Simulation summary

At the HSE06 hybrid DFT level, TaMoNb₄W₆ (space group I4/mmm, No. 139) shows a conventional cell volume (Z = 2) of 395.4 Å³.
According to r2SCAN meta-GGA, Cu₂MnTe₃ (space group P2₁/m, No. 11) has a unit cell volume of 295.1 Å³ and a number of atoms in the cell of 12.